First-principles data

| compound | theory | remark | electron barrier [eV] | hole barrier [eV] |
|---|---|---|---|---|
| Nb on BAs(110) | r2SCAN with HSE06 band edges | this method failed a lab check: a barrier's change between two contacts on one III–V crystal; this method failed a lab check: a barrier's change between two nitrides or other such compounds on Si or Ge | 1.24 | 0.517 |